Computed values

Calculations on NbRh3In2 [P4/mmm] with MS-PBEl yield a conventional cell volume (6 atoms) of 97.14 Å³.
With r2SCAN+SOC, we obtain for TiZnSb [P4/nmm] a conventional cell volume of 115.9 Å³ and a number of atoms in the cell of 6.